Calculated properties

Tl3InSc4O8 (space group Pm) by PBEsol => volume of the conventional unit cell (Z = 1) 277.5 Å³
HgZnSSe (space group R3m) by Stillinger-Weber (force field) => volume of the conventional unit cell (hexagonal axes) 288.1 Å³, number of atoms in the cell 12
NaLaHf$_2$O$_6$ (space group P4/mmm) by r2SCAN => volume of the conventional unit cell 136.6 Å³, number of atoms in the cell 10
C$_{14}$H$_4$Te$_{12}$ (space group P2$_1$) by r2SCAN+D3(BJ) => volume of the conventional unit cell 1290 Å³, number of formula units Z 2
In$_4$YSc$_3$N$_8$ (space group P3m1) by r2SCAN => volume of the conventional unit cell 246.5 Å³, number of atoms in the cell 16
Mn$_3$Sn (space group P6$_3$/mmc) by vdW-DF2 => volume of the conventional unit cell 124.0 Å³, number of atoms in the cell 8
Na$_6$HgO$_4$ (space group P6$_3$mc) by r2SCAN => volume of the conventional unit cell (22 atoms) 320.1 Å³
AgIn$_5$Se$_8$ (space group P-42m) by r2SCAN+rVV10 => volume of the conventional unit cell 395.5 Å³, number of atoms in the cell 14